First-principles data

Hf5N4 (R-3m) was studied in r²SCAN, where its length of lattice vector a equals 3.180 Å, its c lattice constant equals 39.30 Å, its mass density equals 13.73 g/cm^3 and its mean NN distance equals 2.240 Å. MoCr2NaF8 (C2/m) was studied in r²SCAN+U, where its distance to the convex hull equals 87 meV atom⁻¹ and its mass density equals 3.84 g/cm^3. Within r²SCAN, a disordered solid solution of Mn0.25Fe0.75CoP (Pnma) is found to have an E_form of -0.5 eV per atom. Cr3VHf2 (R-3m) was studied in r²SCAN, where its imaginary part of the interband dielectric function at 0.5 eV equals 65, its imaginary part of the interband dielectric function at 0.75 eV equals 59, its imaginary part of the interband dielectric function at 1 eV equals 47, its imaginary part of the interband dielectric function at 1.25 eV equals 45, its imaginary part of the interband dielectric function at 1.5 eV equals 39 and its imaginary part of the interband dielectric function at 2 eV equals 33. EuBiV2O8 (I-4m2) was studied in r²SCAN shifted to the HSE06 gap, where its n(E ⊥ c) at 589 nm equals 2.05 and its c-axis refractive index at 589 nm equals 2.31. VRu2Sb (Fm-3m) was studied in r²SCAN, where its computed VBM–CBM gap equals 0.2 eV. β-AlCuCl4 (at 300 K) was studied in r²SCAN+rVV10, where its cutoff frequency for 50% of the phonon heat transport in 100 nm grains equals 26 cm-1 and its cutoff frequency for 90% of the phonon heat transport in 100 nm grains equals 49 cm-1. Ag3LaSe3 (R-3) was studied in r²SCAN+rVV10 (remark: without LO-TO splitting), where its maximum zone-center phonon frequency (no LO-TO splitting) equals 178 cm-1. Pt2Zr2Mg (P4/mbm) was studied in r²SCAN, where its average QTAIM atomic volume of Mg equals 8.3 Å³, its average QTAIM atomic volume of Zr equals 14.6 Å³ and its average QTAIM atomic volume of Pt equals 29.7 Å³. AgInS2(110) on a cubic CdS(110) substrate was studied in r²SCAN+rVV10 with HSE06 band edges, where its valence band offset ΔE_v (positive if lower in CdS) equals 0.587 eV and its conduction band offset ΔE_c (positive if lower in CdS) equals -0.0696 eV. Within r²SCAN, Al3GaTi2 (Cmmm) is found to have a per-atom electron population of the occupied Ti(3d) states of 3.1, an occupied Ti 3d band center relative to the Fermi level of -1.69 eV, a per-atom electron population of the occupied Ga(4s) states of 1.1, an occupied Ga 4s band center relative to the Fermi level of -6.93 eV, a per-atom electron population of the occupied Ga(4p) states of 2.3 and an occupied Ga 4p band center relative to the Fermi level of -3.87 eV. Ga3PtV12 (Pmmm) was studied in r²SCAN (remark: metallic, and in good metals electrons carry most of the heat), where its bulk-to-shear modulus ratio equals 2.15, its longitudinal sound velocity equals 5.86 km/s, its transverse elastic wave velocity v_t equals 3.14 km/s, its average speed of sound equals 3.51 km/s, its T_Debye equals 437 K and its κ_min equals 1.2 W/mK. Within r²SCAN, Sc6AuAs2Se3 (C2/m) is found to have a mean net atomic charge of Sc from Bader analysis of 1.64 e, a mean net atomic charge of Au from Bader analysis of -1.88 e, a mean net atomic charge of As from Bader analysis of -1.81 e and a mean net atomic charge of Se from Bader analysis of -1.46 e. Mg(NO3)2·2H2O (P21/c) was studied in r²SCAN+rVV10, where its computed band gap energy E_g of the free-standing monolayer equals 4.13 eV and its computed E_g,dir (monolayer) equals 4.22 eV. SnSbSe3 (R3m) was studied in r²SCAN+rVV10, where its Fermi-level density of states equals 0.57 per eV per atom. Within r²SCAN+U+rVV10, Fe3(O2)4(PO4)2 (P-1) is found to have a shortest O–O bond length of 1.21 Å, a first-neighbor distance r(P–O) of 1.53 Å and a first-neighbor distance r(Fe–O) of 1.95 Å.